Simulation summary

orthorhombic RbNaMgCl4 (Pnma) / r2SCAN, Reuss's bound at 300 K / Reuss bulk modulus at 300 K by r2SCAN 12.1 GPa
orthorhombic LiEuSn (Pnma) / r2SCAN, Reuss's bound at 300 K / Reuss bulk modulus at 300 K by r2SCAN 32.8 GPa
cubic Ni6Al2B (Fm-3m) / r2SCAN, Reuss's bound at 300 K / Reuss bulk modulus at 300 K by r2SCAN 195.4 GPa